Cr2CdSr2O7 (C2/c) was studied in DFT-r2SCAN (remark: another spin order may be lower), where its magnetic moment per formula unit equals 3.98 μB.
Ir2CuO6 (P321) was studied in r²SCAN+U, where its magnetic moment per formula unit equals 2.37 μB.
SnGe4O9 (C2) was studied in DFT-r2SCAN, where its magnetic moment per formula unit equals 0.00 μB.
Within DFT-r2SCAN, CuYSe2 (P2_1/c) is found to have a magnetic moment per formula unit of 0.00 μB.
NiPdCoFe (P2/m) was studied in AM05 (remark: another spin order may be lower), where its magnetic moment per formula unit equals 5.47 μB.
FeTiSi2 (Fm-3m) was studied in PBEsol+SOC (remark: another spin order may be lower), where its magnetic moment per formula unit equals 1.97 μB.
CaIrO3-type TiCaO3 was studied in DFT-r2SCAN, where its magnetic moment per formula unit equals 0.00 μB.
Within DFT-r2SCAN, LiCa2Os3 (P63/mmc) is found to have a magnetic moment per formula unit of 0.00 μB.
UHgO4 (R-3m) was studied in r²SCAN+rVV10, where its magnetic moment per formula unit equals 0.00 μB.
Li4TiS4 (I-42m) was studied in r²SCAN+rVV10, where its magnetic moment per formula unit equals 0.00 μB.
BiMnSbSe2S2 (P21) was studied in r²SCAN+rVV10, where its magnetic moment per formula unit equals 0.00 μB.
Within r²SCAN+D4, La3C12As2 (P-3m1) is found to have a magnetic moment per formula unit of 0.00 μB.